CsNa2Sb (space group Fm-3m), element: Na / PBEsol, harmonic, at constant volume / harmonic heat capacity at 298 K by PBEsol: 98.0 J/(mol K)